crystal & symmetry & theory & net magnetic moment μ [Bohr magnetons per atom] \\
\hline
tetragonal Al$_2$SbO$_6$ & P4$_2$/mnm & r²SCAN & 0.10 \\
LaNi4Pd8 & I4/mmm & r²SCAN & 0.36 \\